DFT results

## wurtzite InP, free holes
PBEsol on HSE06 bands + SOC results
drift mobility μd at room temperature: 170 cm² V⁻¹ s⁻¹
density-of-states-weighted mobility at room temperature: 89 cm² V⁻¹ s⁻¹
diffusion coefficient D at room temperature: 4.4 cm²/s
carrier momentum relaxation time τm at room temperature: 70 fs
relative contribution of the acoustic branches to electrical resistivity (nearest 5%): 15
m*_cond(300 K): 0.74 m_e

## ordered Ga0.5Al0.5N (Pmc2_1, orthorhombic), electrons in the conduction band
PBEsol on HSE06 bands results
μ_drift (∥ a, 300 K): 1000 cm² V⁻¹ s⁻¹
drift mobility μb along b at room temperature: 990 cm² V⁻¹ s⁻¹
drift mobility μc along c at room temperature: 780 cm² V⁻¹ s⁻¹